Simulation summary

Within r²SCAN, AlRuGd (No. 63) is found to have a formation energy of -0.53 eV atom⁻¹.

TaTiGe2Si2 (F222) was studied in PBE, where its formation energy equals -0.40 eV atom⁻¹.

Li4CsCl5 (No. 82) was studied in r2SCAN+rVV10, where its formation energy equals -2.11 eV atom⁻¹.

CH3SBr (P21) was studied in r2SCAN+D4, where its formation energy equals -0.11 eV atom⁻¹.

Within r2SCAN+rVV10, Cd4CsSb3 (No. 166) is found to have a formation energy of -0.26 eV atom⁻¹.

Sn2BF7 (No. 156) was studied in r2SCAN+rVV10, where its formation energy equals -2.71 eV atom⁻¹.

Within r²SCAN, ThK2O3 (No. 15) is found to have a formation energy of -2.81 eV atom⁻¹.

Within r²SCAN, Al2RuNi (No. 123) is found to have a formation energy of -0.75 eV atom⁻¹.